Computed values

| formula | symmetry | system | theory | result | measured |
|---|---|---|---|---|---|
| F6FeV | R-3 | evaluated at temperature T = 300 K | r2SCAN+U | κL 7.6 W/m·K; phonon thermal conductivity of the isotopically pure crystal 7.6 W/m·K; lattice thermal conductivity κL for 100 nm grains 6.0 W/m·K; lattice thermal diffusivity αL 2.8 mm²/s; heat capacity at constant volume (Cv) 2.75 MJ/(m³ K); specific-heat-weighted anharmonic phonon linewidth in percent of frequency 2.5 | - |
| barium magnesium disilicate | C2/c | evaluated at temperature T = 300 K | r2SCAN | lattice thermal conductivity along the a axis 4.2 W/m·K; lattice thermal conductivity along the b axis 2.9 W/m·K; lattice thermal conductivity κl in the c direction 4.3 W/m·K | - |
| BaBiFMg | P4/nmm | evaluated at temperature T = 600 K | r2SCAN+rVV10 | lattice thermal conductivity along the a axis 2.0 W/m·K; lattice thermal conductivity along the b axis 2.0 W/m·K; lattice thermal conductivity κl in the c direction 1.4 W/m·K | - |
| Cu2GaAlO4 | P-3m1 | at 300 K | r2SCAN | κL 39 W/m·K; phonon thermal conductivity of the isotopically pure crystal 40 W/m·K; lattice thermal conductivity κL for 100 nm grains 18 W/m·K; lattice thermal diffusivity αL 13 mm²/s; heat capacity at constant volume (Cv) 2.95 MJ/(m³ K); specific-heat-weighted anharmonic phonon linewidth in percent of frequency 1.6 | - |
| BK3S3 | P2_1/c | evaluated at temperature T = 300 K | r2SCAN+rVV10 | lattice thermal conductivity along the a axis 0.62 W/m·K; lattice thermal conductivity along the b axis 0.68 W/m·K; lattice thermal conductivity κl in the c direction 0.62 W/m·K | - |
| WMoSe3S | P3m1 | at 300 K | r2SCAN+rVV10 | κL 46 W/m·K; phonon thermal conductivity of the isotopically pure crystal 52 W/m·K; lattice thermal conductivity κL for 100 nm grains 17 W/m·K; lattice thermal diffusivity αL 25 mm²/s; heat capacity at constant volume (Cv) 1.87 MJ/(m³ K); specific-heat-weighted anharmonic phonon linewidth in percent of frequency 0.24 | - |
| GdO4Ru | P-1 | evaluated at temperature T = 300 K | r2SCAN | κL 3.7 W/m·K; phonon thermal conductivity of the isotopically pure crystal 3.7 W/m·K; lattice thermal conductivity κL for 100 nm grains 2.7 W/m·K; lattice thermal diffusivity αL 1.4 mm²/s; heat capacity at constant volume (Cv) 2.63 MJ/(m³ K); specific-heat-weighted anharmonic phonon linewidth in percent of frequency 2.2 | - |
| FeInO6Te | P4_2nm | evaluated at temperature T = 600 K | r2SCAN+U | lattice thermal conductivity along the a axis 6.5 W/m·K; lattice thermal conductivity along the b axis 6.5 W/m·K; lattice thermal conductivity κl in the c direction 6.7 W/m·K | - |
| antimony telluride | P-3m1 | evaluated at temperature T = 300 K | r2SCAN+rVV10 | lattice thermal conductivity along the a axis 2.1 W/m·K; lattice thermal conductivity along the b axis 2.1 W/m·K; lattice thermal conductivity κl in the c direction 0.57 W/m·K | Sb2Te3 (R-3m): thermal conductivity 4 W/(m K) (in the basal plane, bulk, approximate), thermal conductivity 1.6 W/(m K) (single crystal, 2.1e+20 carriers per cm³, along c, 300 K, p-type) |
| magnesium metasilicate post-perovskite | Cmcm | evaluated at temperature T = 600 K | r2SCAN | κL 8.7 W/m·K; phonon thermal conductivity of the isotopically pure crystal 8.8 W/m·K; lattice thermal conductivity κL for 100 nm grains 7.8 W/m·K; lattice thermal diffusivity αL 1.9 mm²/s; heat capacity at constant volume (Cv) 4.50 MJ/(m³ K); specific-heat-weighted anharmonic phonon linewidth in percent of frequency 3.5 | - |
| CrHfO6Ta | P4_2nm | evaluated at temperature T = 300 K | r2SCAN+U | κL 12 W/m·K; phonon thermal conductivity of the isotopically pure crystal 12 W/m·K; lattice thermal conductivity κL for 100 nm grains 6.4 W/m·K; lattice thermal diffusivity αL 4.3 mm²/s; heat capacity at constant volume (Cv) 2.71 MJ/(m³ K); specific-heat-weighted anharmonic phonon linewidth in percent of frequency 1.6 | - |
| Ni2O6Rb2Te | C2/m | evaluated at temperature T = 300 K | r2SCAN+U | lattice thermal conductivity along the a axis 4.1 W/m·K; lattice thermal conductivity along the b axis 4.0 W/m·K; lattice thermal conductivity κl in the c direction 2.7 W/m·K | - |
| LiO2Ta | P6_3/mmc | evaluated at temperature T = 300 K | r2SCAN | lattice thermal conductivity along the a axis 36 W/m·K; lattice thermal conductivity along the b axis 36 W/m·K; lattice thermal conductivity κl in the c direction 8.2 W/m·K | - |
| Ca7Cl2H12 | P-6 | evaluated at temperature T = 300 K | r2SCAN | κL 7.3 W/m·K; phonon thermal conductivity of the isotopically pure crystal 7.7 W/m·K; lattice thermal conductivity κL for 100 nm grains 5.3 W/m·K; lattice thermal diffusivity αL 4.1 mm²/s; heat capacity at constant volume (Cv) 1.77 MJ/(m³ K); specific-heat-weighted anharmonic phonon linewidth in percent of frequency 1.7 | - |
| barium trisulfide | P-42_1m | evaluated at temperature T = 300 K | r2SCAN+rVV10 | lattice thermal conductivity along the a axis 2.3 W/m·K; lattice thermal conductivity along the b axis 2.3 W/m·K; lattice thermal conductivity κl in the c direction 2.1 W/m·K | - |
| CaN4WZn2 | Pmn2_1 | evaluated at temperature T = 600 K | r2SCAN | lattice thermal conductivity along the a axis 6.0 W/m·K; lattice thermal conductivity along the b axis 3.8 W/m·K; lattice thermal conductivity κl in the c direction 4.9 W/m·K | - |
| La3MgAlSe7 | P63 | at 300 K | r2SCAN+rVV10 | κL 1.5 W/m·K; phonon thermal conductivity of the isotopically pure crystal 1.5 W/m·K; lattice thermal conductivity κL for 100 nm grains 1.1 W/m·K; lattice thermal diffusivity αL 0.97 mm²/s; heat capacity at constant volume (Cv) 1.52 MJ/(m³ K); specific-heat-weighted anharmonic phonon linewidth in percent of frequency 1.8 | - |
| Pt2SSe3 | P-3m1 | evaluated at temperature T = 600 K | r2SCAN+rVV10 | lattice thermal conductivity along the a axis 23 W/m·K; lattice thermal conductivity along the b axis 23 W/m·K; lattice thermal conductivity κl in the c direction 1.5 W/m·K | - |
| Fe(IO3)3 | P63 | at 600 K | r2SCAN | κL 0.96 W/m·K; phonon thermal conductivity of the isotopically pure crystal 0.96 W/m·K; lattice thermal conductivity κL for 100 nm grains 0.89 W/m·K; lattice thermal diffusivity αL 0.38 mm²/s; heat capacity at constant volume (Cv) 2.54 MJ/(m³ K); specific-heat-weighted anharmonic phonon linewidth in percent of frequency 6.1 | - |
| AsP3 | Pm | evaluated at temperature T = 600 K | r2SCAN+rVV10 | κL 4.8 W/m·K; phonon thermal conductivity of the isotopically pure crystal 4.8 W/m·K; lattice thermal conductivity κL for 100 nm grains 4.2 W/m·K; lattice thermal diffusivity αL 2.1 mm²/s; heat capacity at constant volume (Cv) 2.25 MJ/(m³ K); specific-heat-weighted anharmonic phonon linewidth in percent of frequency 2.8 | - |
| Ta2PdSe2S4 | C2/m | at 600 K | r2SCAN+rVV10 | κL 7.4 W/m·K; phonon thermal conductivity of the isotopically pure crystal 7.5 W/m·K; lattice thermal conductivity κL for 100 nm grains 4.7 W/m·K; lattice thermal diffusivity αL 3.8 mm²/s; heat capacity at constant volume (Cv) 1.98 MJ/(m³ K); specific-heat-weighted anharmonic phonon linewidth in percent of frequency 2.2 | - |
| barium metasilicate | C2/c | evaluated at temperature T = 300 K | r2SCAN | lattice thermal conductivity along the a axis 2.4 W/m·K; lattice thermal conductivity along the b axis 2.5 W/m·K; lattice thermal conductivity κl in the c direction 3.0 W/m·K | - |
| K2LiMnO4 | C2/m | at 300 K | r2SCAN+U | κL 1.4 W/m·K; phonon thermal conductivity of the isotopically pure crystal 1.4 W/m·K; lattice thermal conductivity κL for 100 nm grains 1.3 W/m·K; lattice thermal diffusivity αL 0.62 mm²/s; heat capacity at constant volume (Cv) 2.24 MJ/(m³ K); specific-heat-weighted anharmonic phonon linewidth in percent of frequency 4.6 | - |
| Cr2Se4V | C2/m | evaluated at temperature T = 600 K | r2SCAN | lattice thermal conductivity along the a axis 3.4 W/m·K; lattice thermal conductivity along the b axis 5.1 W/m·K; lattice thermal conductivity κl in the c direction 4.0 W/m·K | - |